rocksalt PbTe (space group Fm-3m, No. 225) by the study of doping limits (r2SCAN+rVV10, against HSE06's band edges) => n-type doping limit below the conduction-band bottom 0.059 eV, p-type doping limit above the valence-band top -0.32 eV
Ti6Co2AuC6 (space group Cmme), double counting: fixed, bands: pbesol, kelvin: 600 by PBEsol+DMFT at 600 K with a fixed double counting, paramagnetic => paramagnet's gap by DMFT 0.0 eV, mass enhancement by DMFT 1.94, electronic heat capacity coefficient γ by DMFT, per formula unit 42.8 mJ/(mol K²), paramagnet's largest lasting local moment along one axis by DMFT 0.78 μB, largest instantaneous local moment along one axis by DMFT 1.59 μB
hexagonal CoRu7 (space group P-6m2, No. 187) by r²SCAN => highest phonon frequency 271 cm-1, mean phonon frequency 195 cm-1, Debye temperature of the mean phonon frequency 374 K, widest phonon gap 0 cm-1, zero point energy 36.3 meV/atom, isochoric specific heat at 298 K 0.241 J/(g K)
chalcopyrite ZnSnP2 (space group I-42d, No. 122), H_i by DD-RSH-CAM => transition level above valence band (+1/-1) 1.19 eV, transition level below conduction band (+1/-1) 0.56 eV
Sn3Zn3Se5Te (space group P3m1) by HSE => calculated band gap 0.0 eV
trigonal BaMg5As4 (space group P-3m1, No. 164) by r²SCAN => vibrational free energy (50 K) 32 meV/atom, vibrational free energy (100 K) 28 meV/atom, vibrational free energy (200 K) 10 meV/atom, vibrational free energy (298 K) -19 meV/atom, vibrational free energy (600 K) -152 meV/atom, vibrational free energy (1000 K) -386 meV/atom
amorphous Al60Hf18Ti14La8 oxide by r2SCAN+rVV10 (remark: a learned potential made the glass) => density 4.932 g/cm³, Young's modulus 134.750 GPa, mean coordination of the cations 5.262, mean bond length 1.969 Å, formation energy -3.385 eV/atom
Gd2CN2O2 (space group P-3m1) by HSE => calculated band gap 5.0 eV